First-principles data

Within MS-PBEl, CoCuHf2 in P4/mmm is found to have a total magnetic moment of 0.60 μB/formula unit.
Within HSE06+D3, BaGeN2 in I-42d is found to have a total magnetic moment of 0.00 μB/formula unit.
Within DFT-r2SCAN, Mo2RuSb7 in I4/mmm is found to have a total magnetic moment of 0.00 μB/formula unit.
Within DFT-r2SCAN, BLaS4Sr in P21/m is found to have a total magnetic moment of 0.00 μB/formula unit.
Within DFT-PBE, Cr5CsTe8 in C2/m is found to have a total magnetic moment of 3.01 μB/formula unit.
Within DFT-PBE, Mn6P4Sn in P-6m2 (remark: another spin order may be lower) is found to have a total magnetic moment of 7.91 μB/formula unit.
BrCl2Rh3Te3 in C2/m was studied in r2SCAN+rVV10, where its total magnetic moment equals 0.00 μB/formula unit.
Gd2SnO4 in Pnma was studied in r2SCAN+rVV10 (remark: the magnetic order is undecided), where its total magnetic moment equals 0.00 μB/formula unit.
Bi8HfPd8Y7 in F-43m was studied in DFT-r2SCAN, where its total magnetic moment equals 0.00 μB/formula unit.
BaCuSe3Y in P21/m was studied in DFT-r2SCAN, where its total magnetic moment equals 0.00 μB/formula unit.
Within DFT-r2SCAN, O12TeTl6 in R-3 is found to have a total magnetic moment of 0.00 μB/formula unit.
MnFeCo2Ni6 in P21/m was studied in DFT-PBEsol (remark: another spin order may be lower), where its total magnetic moment equals 12.78 μB/formula unit.
CuF6Mn2 in P321 was studied in DFT-r2SCAN, where its total magnetic moment equals 5.7 μB/formula unit.
Co2FeHf6N6 in Fmmm was studied in DFT-HSE06 (remark: another spin order may be lower), where its total magnetic moment equals 1.45 μB/formula unit.
manganese gallate in I-4 was studied in DFT-r2SCAN (remark: other calculations of this phase find no net moment), where its total magnetic moment equals 5.00 μB/formula unit.
EuY2O4 in Fd-3m was studied in DFT-r2SCAN, where its total magnetic moment equals 0.00 μB/formula unit.
AgAuF2 in I-42d was studied in DFT-r2SCAN, where its total magnetic moment equals 0.00 μB/formula unit.
Al2MnRu3 in P4/mmm was studied in DFT (LDA) (remark: not the ground state), where its total magnetic moment equals 2.08 μB/formula unit.
Within DFT-r2SCAN, C2MoO2Ti2 in P63/mmc is found to have a total magnetic moment of 0.00 μB/formula unit.
BaN4P2 in Ima2 was studied in DFT-r2SCAN, where its total magnetic moment equals 0.00 μB/formula unit.
NaYb3N in P63/mmc was studied in r2SCAN+rVV10 (remark: the magnetic order is undecided), where its total magnetic moment equals 0.38 μB/formula unit.
Within DFT-PBEsol, Hf3Te2Ti in C2/m is found to have a total magnetic moment of 0.00 μB/formula unit.
Cs2CuF6Rb in Fm-3m was studied in DFT (LDA) (remark: other calculations of this phase find no net moment), where its total magnetic moment equals 2.0 μB/formula unit.
Pt2Sm5Te2 in Cmce was studied in DFT-r2SCAN (remark: 4f moments left out), where its total magnetic moment equals 0.00 μB/formula unit.